Computed values

rVV10 gives Ti₄AuSnC₂ in #187 a cell volume of 118.4 Å³, a number of atoms in the cell of 8 and a volume per atom of 14.80 Å³.

revTPSS gives Ni2InBi in Pmn21 a conventional cell volume (8 atoms) of 135.0 Å³.

r2SCAN meta-GGA predicts that Ba₂LaCu₂VO₈ in #123 has a volume of the conventional unit cell of 180.7 Å³, a number of formula units Z of 1 and a volume per atom of 12.91 Å³.

r2SCAN meta-GGA gives Hg₂SSe in #26 a cell volume V of 222.2 Å³ and a number of formula units Z of 2.

r2SCAN meta-GGA predicts that CaEuSc₂O₅ in #63 has a unit-cell volume of 461.2 Å³, a number of atoms in the cell of 36 and a volume per atom of 12.81 Å³.

GGA-PBE gives dirubidium tungstate (Rb₂WO₄) in #70 a conventional cell volume of 1292 Å³ and a number of atoms in the cell of 56.

r2SCAN meta-GGA gives L21 Ni₂VGa a cell volume V (16 atoms) of 189.1 Å³.

Stillinger-Weber (force field) predicts that ZnHgSe2 in P3m1 has a conventional cell volume of 202.2 Å³ and a number of atoms in the cell of 8.